Simulation summary

hexagonal TaPbSe2 (P-6m2, #187); PET-OMAD-S (machine-learned potential); volume of the unit cell (4 atoms): 94.89 Å³
orthorhombic Co3Zn10 (Fmm2, #42); DFT (r2SCAN); volume of the unit cell (104 atoms): 1369 Å³; volume per atom: 13.16 Å³
monoclinic Hg3Sn3Se4Te2 (C2/m, #12); DFT (r2SCAN); volume of the unit cell: 648.1 Å³; number of atoms in the cell: 24; volume per atom: 27.01 Å³
rutile (titania); DFT (r2SCAN); volume of the unit cell: 62.41 Å³; number of atoms in the cell: 6